Calculated properties

| compound | symmetry | method | cell volume per atom [Å³/atom] |
|---|---|---|---|
| trigonal Hf5NbAl2C4 | P3m1 | PET-OMAD-S (machine-learned potential) | 14.7 |